Simulation summary

Crystal  Symmetry  Theory  Result
Ni2AgIn4  R-3m  AM05  cell volume (hexagonal axes) 409.5 Å³; number of formula units Z 3
RbKMg2P2  P4mm, #99  PET-OMat-S (machine-learned potential)  conventional cell volume 159.0 Å³; number of formula units Z 1
HfVW2  F-43m  HSE06  volume of the unit cell 260.7 Å³; number of atoms in the cell 16; volume per atom 16.30 Å³
LiPbAcTe3  P21/m  r2SCAN+rVV10  cell volume (Z = 2) 407.3 Å³; volume per atom 33.94 Å³
wurtzite cadmium(II) telluride  -  PBEsol  unit cell volume 136.9 Å³; number of atoms in the cell 4; volume per atom 34.23 Å³
AuCuCd2Si2  F222, #22  vdW-DF  unit cell volume 465.5 Å³; number of formula units Z 4; volume per atom 19.40 Å³
CuGeO3 (copper metagermanate)  P2_1/c, #14  r2SCAN+U  conventional cell volume 204.6 Å³; number of formula units Z 4
beta-InSe  P63/mmc  r2SCAN  volume of the conventional unit cell (Z = 4) 246.9 Å³
Ga3AlAsSbP2  Pmm2  PBEsol  cell volume V (8 atoms) 181.7 Å³
SrSnO3  Cmcm  PBEsol  cell volume 263.2 Å³; number of formula units Z 4
Mo3Rh  Pm-3n, #223  OFR2  cell volume V (Z = 2) 120.4 Å³
TiSSe  Pnma  LDA  unit cell volume 228.0 Å³; number of formula units Z 4